Holes in zinc-blende GaAs (space group F-43m) was studied in HSE06 + spin-orbit coupling, where its maximum S²σ/τ at 300 K for abs(S) ≥ 100 μV/K equals 5.8 ×10¹⁰ W/(m K² s) and its maximum S²σ/τ at 600 K for abs(S) ≥ 100 μV/K equals 25 ×10¹⁰ W/(m K² s).

Within vdW-DF-cx, FeAlSn (space group I4mm, tetragonal) (+2.25% equibiaxial strain in (001), other strain components zero) is found to have a mean density of states in a window of roughly ±0.2 eV centred on E_F of 0.196 states/eV per atom, a Fermi-surface average of v_F of 5.939 10⁵ m/s, a DOS spin polarization near E_F of 93.61 % and a maximum local spin moment of 1.201 μ_B.

Within r²SCAN, TeO3 (tellurium trioxide) (space group P6322, hexagonal) is found to have an energy above hull (E_hull) of 76 meV atom⁻¹, an energy of cohesion of 3.55 eV per atom, a mass density of 6.65 g cm⁻³ and a heat of formation with spin-orbit effects included of -0.838 eV per atom. Experiment gives TeO3 (R-3c) a formation enthalpy of -348 kJ/mol (298 K). Experiment gives TeO3 (α) a density of 5.07 g/cm³.

Within a learned potential, glassy As46S21.6Se22.4Si10 is found to have a ρ of 3.503 g cm⁻³, a number density (ρ_N) of 34.076 atoms/nm³ and an average coordination of 2.670.